Simulation summary

Formula & Space group & System & Theory & Minimum optical phonon frequency ω_min at the Γ point (imaginary modes negative) [cm^-1] \\
\hline
TiV2Ga3 & Cmmm, no. 65 & -1.2% uniaxial strain along [010] & PET-OMAD-S (machine-learned potential) & 162.8 \\